First-principles data

Crystal & Space group & Theory & Remark & Result \\
\hline
Sn$_2$Ba$_3$ & No. 127 & r2SCAN & the magnetic order is undecided & net magnetic moment 0.43 μB per formula unit \\
IrHfBa$_2$O$_6$ & No. 166 & r2SCAN & the magnetic order is undecided & total spin moment per formula unit 0.32 μB \\
AlMnSr$_3$O$_6$ & No. 15 & PBE+U & another spin order may be lower & total spin moment 4.00 μB/formula unit \\
Al$_2$BaTe$_4$ & No. 97 & r2SCAN+rVV10 & - & total magnetic moment 0.00 μB/formula unit \\
SnRa$_3$O & No. 74 & HSE06 & - & total spin moment 0.00 μB per formula unit \\
TbOF & R-3m & PBEsol & other calculations of this phase find no net moment & net moment per formula unit 6.0 μB \\
VCdO$_3$ & No. 62 & HSE06 & - & magnetic moment 1.0 μB per formula unit \\
PtFeKO$_4$ & No. 11 & r2SCAN+U & - & magnetic moment 0.00 μB per formula unit \\
TaErC$_2$ & No. 166 & PBEsol & other calculations of this phase find no net moment & net magnetic moment 2.79 μB/formula unit \\
Al$_2$ScN$_3$ & No. 156 & r2SCAN & the magnetic order is undecided & net moment per formula unit 0.09 μB \\
Nb$_2$CrCa$_2$O$_8$ & No. 2 & r2SCAN+U & - & magnetic moment per formula unit 0.00 μB \\
Al$_2$AgNaTe$_4$ & No. 82 & r2SCAN+rVV10 & - & total moment μ$_{tot}$ 0.00 μB per formula unit \\
BaTi8O16 & P-1 & r2SCAN+U & - & magnetic moment per formula unit 0.00 μB \\
TiCo2Si & Fm-3m & HSE12 & doubtful & total moment μ$_{tot}$ 2.0 μB per formula unit \\
Ga$_8$Co$_9$Ge$_2$ & No. 166 & r2SCAN & - & magnetic moment 2.21 μB per formula unit \\
ZnAu$_2$Mg$_3$ & No. 164 & r2SCAN & - & total spin moment 0.00 μB per formula unit \\
PbPtO2 & Imma & r2SCAN+rVV10 & - & net magnetisation per formula unit 0.00 μB \\
FePO$_3$F & No. 36 & r2SCAN+U & - & magnetic moment 0.00 μB per formula unit \\
CuNiCoTi & No. 99 & HSE06 & another spin order may be lower & total spin moment 0.59 μB per formula unit \\
Ba$_4$Sb$_2$ICl & No. 166 & r2SCAN+rVV10 & - & total magnetic moment 0.00 μB/formula unit \\
AuCoCuSe$_3$ & No. 29 & r2SCAN+rVV10 & the magnetic order is undecided & net magnetisation per formula unit 0.83 μB \\
Ir$_4$OsMnRe$_2$ & No. 51 & r2SCAN & - & magnetic moment 0.00 μB/formula unit \\
K5Na3S4 & I-42m & r2SCAN & - & magnetic moment 0.00 μB/formula unit \\
CuInZrS3 & Cmcm & r2SCAN & - & total spin moment 0.00 μB/formula unit \\
Al$_2$Cu$_2$TeS$_3$ & No. 5 & r2SCAN & - & total magnetic moment 0.00 μB/formula unit \\
Mo$_2$WB$_2$ & No. 59 & r2SCAN & - & magnetic moment 0.00 μB/formula unit \\
Nd3CaON3 & P4/mmm, #123 & r2SCAN & 4f moments left out & total spin moment per formula unit 0.00 μB \\
HgAg$_2$SiSe$_3$S & No. 8 & r2SCAN+rVV10 & - & magnetic moment 0.00 μB/formula unit \\
BaCu2O3 & P43212 & r2SCAN+U & - & total spin moment 0.00 μB per formula unit \\
AuNb$_3$ & No. 223 & HSE06 & - & magnetic moment 1.43 μB/formula unit \\
MoK$_2$F$_5$ & No. 123 & TASK & not the ground state & magnetic moment per formula unit 3.00 μB \\
CsCl-type CuSc & - & r2SCAN & - & total magnetic moment per formula unit 0.00 μB \\